Calculated properties

Within r²SCAN + spin-orbit coupling, CsAgZnSe2 [Cmme] is found to have a spin-orbit-induced spin splitting in the valence band of 0.00 meV, a valence-band spin-splitting strength α<sub>v</sub> of 0.00 eV Å, a conduction-band spin splitting of 0.00 meV and a conduction-band spin-splitting constant α of 0.00 eV Å.